Calculated properties

[r²SCAN] Ta14WMo [P4/mmm]: DOS at E_F = 1.13 per eV per atom
[r²SCAN] FeCu2Al3 [Cmmm]: DOS at E_F = 0.25 per eV per atom
[r²SCAN] BaIn [I4/mmm]: DOS at E_F = 0.77 per eV per atom
[r²SCAN] RhPt5Zn4 [P4/mmm]: DOS at E_F = 0.36 per eV per atom
[r²SCAN] Sr2NiGa3Ge4 [P-4m2]: DOS at E_F = 0.32 per eV per atom
[r²SCAN] MgScHf2N4 [Imma]: DOS at E_F = 0.14 per eV per atom
[r²SCAN] Y2Ni4Ge3P [P4mm]: DOS at E_F = 0.53 per eV per atom
[r²SCAN] Sc5HfPd4 [P4/mmm]: DOS at E_F = 0.71 per eV per atom
[r²SCAN] Ba2MgIn3 [Fmmm]: DOS at E_F = 0.37 per eV per atom
[r²SCAN] La5Mn2B6 [R-3m]: DOS at E_F = 0.57 per eV per atom
[r²SCAN] Y2Ni3CuSi4 [P-4m2]: DOS at E_F = 0.35 per eV per atom
[r²SCAN] MnNi2Au [P4/mmm]: DOS at E_F = 0.71 per eV per atom
[r²SCAN] C14 MoBe2 [P63/mmc]: DOS at E_F = 0.31 per eV per atom
[r²SCAN] La5Au3 [C2/m]: DOS at E_F = 1.07 per eV per atom
[r²SCAN] TiV4Mo [P21/m]: DOS at E_F = 0.75 per eV per atom
[r2SCAN+rVV10] AuGe2S2 [C2/m]: DOS at E_F = 0.28 per eV per atom